Simulation summary

(NH4)4(CO3)(HCO3)2·H2O (Fmm2) by r2SCAN+rVV10 -> EFG tensor eigenvalue Vzz for N -0.28 ×10²¹ V/m², ηQ(N) 0.53, N quadrupolar coupling magnitude 0.137 MHz, N NQR frequency ν_NQR (highest line) 0.121 MHz